{"compound": "cubic RhAuRb2Cl6", "space_group": "Fm-3m", "method": "r²SCAN", "density [g/cm³]": 4.50, "cohesive energy [eV/atom]": 3.10}
{"compound": "orthorhombic CdCaSrSb2", "space_group": "Cmc21", "method": "r²SCAN+rVV10", "density [g/cm³]": 5.20, "cohesive energy [eV/atom]": 3.24}
{"compound": "orthorhombic FeCaO3", "method": "r²SCAN", "density [g/cm³]": 4.53, "energy above competing phases [meV/atom]": -27, "cohesive energy [eV/atom]": 5.33}
{"compound": "antiperovskite PbCa3N", "method": "GGA-PBEsol", "density [g/cm³]": 4.93, "states at Fermi level [per eV per atom]": 0.83}
{"compound": "Os2SbAsTe2", "space_group": "P21", "method": "r²SCAN", "density [g/cm³]": 10.76, "cohesive energy [eV/atom]": 4.55}
{"compound": "orthorhombic Co2BaO4", "space_group": "Ama2", "method": "r²SCAN", "density [g/cm³]": 4.96, "energy above competing phases [meV/atom]": 72, "cohesive energy [eV/atom]": 5.03}
{"compound": "K2BeS2", "space_group": "Ibam", "method": "r²SCAN", "density [g/cm³]": 2.14, "energy above competing phases [meV/atom]": -44, "cohesive energy [eV/atom]": 3.62}
{"compound": "tetragonal Sc4NaSe5", "space_group": "I4/m", "method": "r²SCAN+rVV10", "density [g/cm³]": 4.80, "energy above competing phases [meV/atom]": 25, "cohesive energy [eV/atom]": 4.98, "states at Fermi level [per eV per atom]": 0.39}